Computed values

## LiPbAlS4 (I-4, tetragonal)
DFT (r2SCAN) results
net magnetic moment: 0.00 μB per formula unit

## TaReSe3Te (P3m1, trigonal)
DFT (LDA) results
net magnetic moment: 0.00 μB per formula unit

## KWSbO6 (Ima2, orthorhombic)
DFT (r2SCAN) results
net magnetic moment: 0.00 μB per formula unit

## Hg2CdF6 (Cmce, orthorhombic)
DFT (r2SCAN) results
net magnetic moment: 0.00 μB per formula unit

## K2AgBi (Cmcm, orthorhombic)
r2SCAN+rVV10 results
net magnetic moment: 0.00 μB per formula unit

## LiSc3O3N (Pm-3m, cubic)
DFT (PBEsol) results
net magnetic moment: 0.00 μB per formula unit

## NaTlAg3Bi3Cr16O56 (I4, tetragonal)
DFT (r2SCAN) results
net magnetic moment: 0.00 μB per formula unit

## RbNaCuBr4 (I-4m2, tetragonal)
DFT (r2SCAN) results
remark: another spin order may be lower
net magnetic moment: 1.00 μB per formula unit

## UPS (I4/mmm)
HISS results
net magnetic moment: 2.00 μB per formula unit

## ReSi2 (P4/mmm, tetragonal)
DFT (r2SCAN) results
net magnetic moment: 0.00 μB per formula unit

## FeSe (P63/mmc, hexagonal)
hybrid DFT (HSE06) results
remark: not the ground state
net magnetic moment: 3.24 μB per formula unit

## FeRh2Ir (I4/mmm, tetragonal)
DFT (r2SCAN) results
net magnetic moment: 0.00 μB per formula unit

## AlTaO4 (Cmmm)
PBE0 results
net magnetic moment: 0.00 μB per formula unit

## C12H20CoN2O12 (C2/m)
hybrid DFT (HSE06) results
remark: another spin order may be lower
net magnetic moment: 3.00 μB per formula unit

## Mg3NiO4 (Pm-3m, cubic)
DFT (r2SCAN) results
net magnetic moment: 0.00 μB per formula unit

## NaBiO3 (R3c, rhombohedral)
hybrid DFT (HSE06) results
net magnetic moment: 0.00 μB per formula unit

## beta-Pd2As
DFT (r2SCAN) results
net magnetic moment: 0.00 μB per formula unit

## Ti2TaV3C4 (R-3m, rhombohedral)
DFT (r2SCAN) results
net magnetic moment: 0.00 μB per formula unit

## BaSiN2 (Cmce, orthorhombic)
DFT (r2SCAN) results
net magnetic moment: 0.00 μB per formula unit

## Li4BN2(N3) (C2/m, monoclinic)
DFT (r2SCAN) results
net magnetic moment: 0.00 μB per formula unit

## Co6CuAg (Pmm2)
DFT (PBEsol) results
remark: another spin order may be lower
net magnetic moment: 10.07 μB per formula unit

## Ti9C6Sb2 (C2/m, monoclinic)
DFT (r2SCAN) results
remark: the magnetic order is undecided
net magnetic moment: 0.59 μB per formula unit

## Cu3GeO4 (I-42m, tetragonal)
hybrid DFT (HSE06) results
net magnetic moment: 1.00 μB per formula unit

## ZrCo2Sb2 (I4/mmm, tetragonal)
r2SCAN+rVV10 results
remark: another spin order may be lower
net magnetic moment: 1.45 μB per formula unit

## perovskite KCuF3 (I4/mcm, tetragonal)
rVV10 results
remark: in its own antiferromagnetic order
net magnetic moment: 0.00 μB per formula unit

## Ac4Cu3WO12 (R-3c, rhombohedral)
r2SCAN+U results
net magnetic moment: 0.00 μB per formula unit

## HoCuS2 (P3m1, trigonal)
r2SCAN+rVV10 results
remark: 4f moments left out
net magnetic moment: 0.00 μB per formula unit

## Tm4S3 (R-3m)
r2SCAN+rVV10 results
remark: 4f moments left out
net magnetic moment: 0.00 μB per formula unit

## AgMnTiO4 (Pnma)
DFT (r2SCAN) results
remark: another spin order may be lower
net magnetic moment: 4.00 μB per formula unit

## Fe5Ni2 (C2/m, monoclinic)
WC results
net magnetic moment: 12.51 μB per formula unit

## Hf3Zr2MnGaSb2 (Amm2, orthorhombic)
HISS results
remark: another spin order may be lower
net magnetic moment: 3.82 μB per formula unit

## MnIrCoAl (F-43m, cubic)
MGGAC results
remark: other calculations of this phase find no net moment
net magnetic moment: 4.24 μB per formula unit